C8H18BrLiN2O4 in Fdd2
functional: r²SCAN+rVV10
K/G: 2.31
speed of sound (longitudinal): 3.96 km s⁻¹
transverse sound velocity: 2.08 km s⁻¹
Debye sound velocity v$_{D}$: 2.32 km s⁻¹
Debye temperature (Θ$_{D}$): 327 K
minimum lattice thermal conductivity: 1.0 W/m-K

Rb$_{4}$U$_{3}$O$_{16}$As$_{2}$ in P2$_{1}$/m
functional: r²SCAN
K/G: 1.71
speed of sound (longitudinal): 3.67 km s⁻¹
transverse sound velocity: 2.10 km s⁻¹
Debye sound velocity v$_{D}$: 2.34 km s⁻¹
Debye temperature (Θ$_{D}$): 269 K
minimum lattice thermal conductivity: 0.65 W/m-K

moganite-type AlPO$_{4}$
functional: r²SCAN
K/G: 0.98
speed of sound (longitudinal): 4.58 km s⁻¹
transverse sound velocity: 3.01 km s⁻¹
Debye sound velocity v$_{D}$: 3.30 km s⁻¹
Debye temperature (Θ$_{D}$): 419 K
minimum lattice thermal conductivity: 1.1 W/m-K
experimental value: AlPO4 (α-quartz type, P3121): longitudinal speed of sound = 5.29 km/s (298 K, Hill average from single-crystal constants, ultrasonic pulse), transverse speed of sound = 3.55 km/s (298 K, Hill average from single-crystal constants, ultrasonic pulse), Debye temperature = 492.5 K (298 K, from elastic constants, ultrasonic pulse)

GaPd$_{4}$Mg$_{3}$ in I4/mmm
functional: r²SCAN
remark: metallic, and in good metals electrons carry most of the heat
K/G: 4.57
speed of sound (longitudinal): 4.41 km s⁻¹
transverse sound velocity: 1.81 km s⁻¹
Debye sound velocity v$_{D}$: 2.05 km s⁻¹
Debye temperature (Θ$_{D}$): 246 K
minimum lattice thermal conductivity: 0.72 W/m-K

Y4MgV3O12 in P-1
functional: r²SCAN+U
K/G: 2.03
speed of sound (longitudinal): 7.56 km s⁻¹
transverse sound velocity: 4.12 km s⁻¹
Debye sound velocity v$_{D}$: 4.60 km s⁻¹
Debye temperature (Θ$_{D}$): 612 K
minimum lattice thermal conductivity: 1.8 W/m-K

C6H12FeN8O8 in P-1
functional: r²SCAN+rVV10
K/G: 2.28
speed of sound (longitudinal): 4.52 km s⁻¹
transverse sound velocity: 2.38 km s⁻¹
Debye sound velocity v$_{D}$: 2.66 km s⁻¹
Debye temperature (Θ$_{D}$): 376 K
minimum lattice thermal conductivity: 1.2 W/m-K

IrCo$_{3}$ in I4/mmm
functional: r²SCAN
K/G: 2.14
speed of sound (longitudinal): 5.42 km s⁻¹
transverse sound velocity: 2.91 km s⁻¹
Debye sound velocity v$_{D}$: 3.25 km s⁻¹
Debye temperature (Θ$_{D}$): 422 K
minimum lattice thermal conductivity: 1.2 W/m-K

Hf$_{3}$N$_{4}$ in R-3m
functional: r²SCAN
K/G: 3.12
speed of sound (longitudinal): 5.24 km s⁻¹
transverse sound velocity: 2.48 km s⁻¹
Debye sound velocity v$_{D}$: 2.79 km s⁻¹
Debye temperature (Θ$_{D}$): 363 K
minimum lattice thermal conductivity: 1.1 W/m-K